Calculated properties

We ran r2SCAN on tetragonal Mn2Ir4GaAl in P4/mmm, #123 and found that its cell volume is 109.9 Å³, its number of formula units Z is 1 and its volume per atom is 13.74 Å³.

We ran MACE-MPA-0 (machine-learned potential) on YInAlN3 in P4mm and found that its unit cell volume (Z = 2) is 149.6 Å³.

We ran LDA on monoclinic HfTi3Si4 in Pm, #6 and found that its unit cell volume is 236.5 Å³ and its number of formula units Z is 2.

We ran GFN1-xTB (tight binding) on orthorhombic GaAl2As3 in Imm2, #44 and found that its cell volume V is 269.2 Å³, its number of atoms in the cell is 12 and its volume per atom is 22.44 Å³.

We ran PBE on tetragonal ordered PbS0.5Se0.5 in P4/mmm, #123 and found that its unit cell volume (4 atoms) is 114.5 Å³.

When rhombohedral In4Al4PAs7 in R3m, #160 is calculated with r2SCAN, the cell volume V (hexagonal axes) is 1212 Å³ and the number of formula units Z is 3.

When La2AuSb in P4/mmm is calculated with vdW-DF3-opt1, the unit cell volume (Z = 1) is 111.4 Å³.

We ran r2SCAN+rVV10 on monoclinic InPt2Si2 in C2/m, #12 and found that its unit cell volume is 169.7 Å³ and its number of atoms in the cell is 10.

We ran PBE on Ge11Si in Cm and found that its volume of the unit cell (24 atoms) is 565.6 Å³ and its volume per atom is 23.57 Å³.

We ran r2SCAN+rVV10 on tetragonal barium ditelluride (BaTe2) in I4/mcm, #140 and found that its volume of the unit cell (Z = 4) is 463.2 Å³ and its volume per atom is 38.60 Å³.

When monoclinic Li2PaTiSe4 in P2/m, #10 is calculated with r2SCAN, the cell volume V is 171.9 Å³ and the number of atoms in the cell is 8.

When L21-Ni2TiAl is calculated with r2SCAN, the unit-cell volume is 199.8 Å³ and the number of formula units Z is 4.